## NaAu2Zn9 in No. 141
r²SCAN results
energy of formation: -0.16 eV per atom

## ScMoGe in P4/nmm
r²SCAN results
calculated band gap: 0.00 eV

## ZnIn2GeO6 in No. 146
r2SCAN+D3(BJ) results
remark: without LO-TO splitting
top optical phonon: 671 cm⁻¹

## Cs2LiAlBi2 in No. 72
HSE06 results
calculated least direct gap: 1.38 eV
calculated band gap with spin-orbit coupling: 0.68 eV
calculated least direct gap with spin-orbit coupling: 0.78 eV

## face-centered cubic Pt(100)/cubic KMgF3(100)
r2SCAN+rVV10 results
shortest distance across: 2.70 Å
interface dipole: 0.938 eV

## Y2CuTiS5 in No. 36
r²SCAN results
quadrupole coupling size (Ti): 14.3 MHz
highest NQR line (Ti): 3.00 MHz

## Sr2Co(SeO3)3 in No. 2, at T = 300 K
r2SCAN+U results
lattice thermal conductivity (a): 1.2 W/(m K)
lattice thermal conductivity (b): 1.2 W/(m K)
lattice thermal conductivity (c): 1.5 W/(m K)

## InAs2O6 in No. 162
r2SCAN+rVV10 results
plasma frequency along a: 3.09 eV
plasma frequency along b: 3.09 eV
plasma frequency along c: 1.78 eV
highest plasma frequency of any direction: 3.09 eV

## Pr3HoO6 in R-3
r²SCAN results
volume: 16.9 Å³ per atom

## LaBiV2O8 in No. 119
r²SCAN results
remark: signs depend on the cell's orientation
electrons' part of the Pockels coefficient (r13): 0.03 pm/V
electrons' part of the Pockels coefficient (r51): 0.02 pm/V

## Mo2GaC in No. 166
r²SCAN results
volume: 13.5 Å³ per atom

## Pd5Pt4Au in No. 123
r2SCAN+SOC results
orbital moments (spins along c, Au): 0.006 μB
orbital moments (spins along a, Au): 0.010 μB

## YbGa in No. 221
r²SCAN results
shear modulus: 32.2 GPa
Young's modulus: 80.8 GPa
Poisson ratio: 0.25
density: 8.93 g/cm³
hydrostatic bulk modulus: 54.7 GPa
universal anisotropy index: 2.3

## MnHfSnO6 in No. 102
r2SCAN+U shifted to the HSE06 gap results
onset of direct absorption at 1 per μm: 3.44 eV
calculated onset above band gap: 0.68 eV
onset of direct absorption at 10 per μm: 3.83 eV
direct absorption at 589 nm: 0.00 per μm
efficiency of an ideal solar cell 0.5 μm thick by direct absorption: 1.5 %

## Rb5LiO2Te in No. 123, Mg substituting for Li, in the growth environment that most promotes this defect
r2SCAN+rVV10 with HSE06 band edges results
formation energy with Fermi level at valence band top (charge +1): 0.20 eV
formation energy with Fermi level at valence band top (charge 0): 1.39 eV
formation energy with Fermi level at valence band top (charge -1): 4.16 eV

## Sr2IrRh4Sb3 in No. 115, neutral Sb vacancy (5-fold site), 30 atoms per supercell
r2SCAN+SOC results
density of states within about 0.4 eV of the Fermi level: 0.637 states/eV per atom

## YScAu4Al2 in No. 166
r²SCAN results
resistivity times mean free path along worst axis: 15.0 ×10⁻¹⁶ Ω m²

## VFeCoNi in No. 47, at the lattice parameters of VFeCoAg
PBEsol+SOC results
remark: doubtful
net moment: 0.46 μB per atom

## BaBiO2(NO3) in No. 8
r2SCAN shifted to the HSE06 gap results
refractive index at long wavelengths: 1.87
electronic permittivity: 3.49
refractive index at 589 nm: 1.92
birefringence at long wavelengths: 0.028
birefringence at 589 nm: 0.036
Abbe number: 24

## ScTaFe2 in Fm-3m
r²SCAN results
bulk modulus: 116 GPa

## Na3Tl2TaSe6 in No. 12
r2SCAN+rVV10 results
colour CIELAB (L*): 59
colour CIELAB (a*): 2
colour CIELAB (b*): 6
colour CIELAB (C*): 6

## TaRhGe in No. 62, neutral Rh vacancy, Rh-rich
r²SCAN results
unrelaxed formation energy: 2.50 eV
change of net moment: 0.0 μB

## Sr2MgAu4In3 in No. 115
r²SCAN results
volume: 24.9 Å³ per atom

## ordered Mg0.5Zn1.5Al in No. 15
r²SCAN results
remark: metallic, and in good metals electrons carry most of the heat
bulk over shear modulus: 2.90
longitudinal sound speed: 4.80 km/s
transverse sound speed: 2.33 km/s
mean sound speed: 2.62 km/s
Debye temperature: 309 K
minimum lattice thermal conductivity: 0.83 W/(m K)

## Mo2WRu3Ni6 in No. 12, (001) biaxial strain, ε = -2.4%
HISS results
calculated band gap: 0.00 eV

## SrYMg4Pt2 in Amm2, -2% uniaxial strain along [100]
PBEsol results
calculated band gap: 0.00 eV

## Sc6Zn2Al in No. 71
r²SCAN results
interband ε2 (3 eV): 8.1
interband ε2 (5 eV): 5.4

## LaAg8Te6 in No. 148
r2SCAN+rVV10 results
remark: with most of the surface rearranged
elongation of the equilibrium shape: 1.15
flatness of the equilibrium shape: 1
share of the equilibrium shape on its main form of face: 38 %
mean surface energy of the equilibrium shape: 0.49 J/m²
formation energy of a 5 nm particle: -0.247 eV per atom
sphericity of the equilibrium shape: 0.95

## BN in No. 216, interstitial Pd diffusion, zinc-blende, q=0
r²SCAN results
migration barrier (in all three dimensions): 2.34 eV

## hexagonal La(0001)/tetragonal Zr9S2(001)
r2SCAN+rVV10 results
work of separation: 2.42 J/m²
shortest distance across: 2.94 Å
contact potential: -0.31 eV

## V3Ga2 in No. 127, (100) slab, thickness t = 6.5 Å
PBEsol results
work function: 4.43 eV

## Ba2Al2S5 in No. 15, (100) slab, top layer S, then S and Ba, from the bulk band edges
r2SCAN+rVV10 results
surface electron affinity: 2.57 eV